Mg2Ga2PN5 [Pna21]
functional: PET-MAD, harmonic, on a structure that the potential relaxed and DFT didn't
upper-to-lower edge frequency ratio of the lowest phonon band gap (machine-learning potential, 1 if no gap): 1.03
ZPE (MLIP): 87.5 meV per atom
MLIP vibrational entropy S_vib at 298 K: 137 J/(mol K)